Simulation summary

Task: estimate the r²SCAN result for CoP (Pnma).
Answer: conventional cell volume 90.48 Å³ and number of formula units Z 4

Q: What does PBEsol give for Mn3Ag4In (I4/mmm) (remark: not the ground state)?
A: The conventional cell volume (Z = 2) is 261.8 Å³ and the volume per atom is 16.36 Å³.

Task: estimate the r²SCAN result for AgZnGaTe3 (Cm).
Answer: conventional cell volume (12 atoms) 360.1 Å³

Q: What does MACE-MPA-0 (machine-learned potential) give for Cd2Hg2SSe3 (P3m1)?
A: The conventional cell volume is 237.1 Å³, the number of formula units Z is 1 and the volume per atom is 29.64 Å³.

Task: estimate the PBEsol result for Y3Pt2In3 (P-62m).
Answer: conventional cell volume 180.6 Å³ and number of atoms in the cell 8

Task: estimate the r2SCAN+U result for Ni16CoSi7O32 (Cm).
Answer: conventional cell volume (112 atoms) 1139 Å³ and volume per atom 10.17 Å³

Q: What does r²SCAN give for RbNa2Nb3O9 (P3c1)?
A: The conventional cell volume is 382.2 Å³ and the number of atoms in the cell is 30.

Task: estimate the PET-OMat-S (machine-learned potential) result for Ca2N (R-3m).
Answer: conventional cell volume (hexagonal axes, 9 atoms) 213.7 Å³

Q: What does optB88-vdW give for AuZn (P4/nmm)?
A: The conventional cell volume is 67.61 Å³ and the number of atoms in the cell is 4.

Q: What does r²SCAN give for SrLa4Pt4 (I4/m)?
A: The conventional cell volume (18 atoms) is 553.9 Å³.

Task: estimate the SevenNet-l3i5 (machine-learned potential) result for InGaSe3 (R-3c).
Answer: conventional cell volume (hexagonal axes, Z = 6) 753.3 Å³

Task: estimate the r²SCAN result for HoNi2Si2 (I4/mmm).
Answer: conventional cell volume (Z = 2) 146.0 Å³